Computed values

r2SCAN meta-GGA run on Ta4GaP (P4/mcc) finished: CIE 1976 lightness = 79, CIELAB a* (+ red, − green) = 1, colour coordinate b* = 2, CIELAB chroma = 2